Simulation summary

r²SCAN+rVV10 shifted to the HSE06 gap gives C9H3Co2FO6 (C2/c) an index of refraction at 589 nm along a principal axis tilted 13° from a of 1.57, a refractive index at 589 nm for light polarized along b of 1.83 and a n (λ = 589 nm, E at 38° to c) of 1.87.